First-principles data

| Formula | Symmetry | Theory | Calculated band gap, with any spin-orbit shift, less the depth of the self-trapped hole's level [eV] |
|---|---|---|---|
| Pb6GeO8 | P6_3mc | derived from HSE06, and from the study of self-trapping (r2SCAN, with the carrier's self-interaction removed), with any spin-orbit correction | 2.32 |
| InPF6 | R-3 | derived from HSE06, and from the study of self-trapping (r2SCAN, with the carrier's self-interaction removed), with any spin-orbit correction | 1.58 |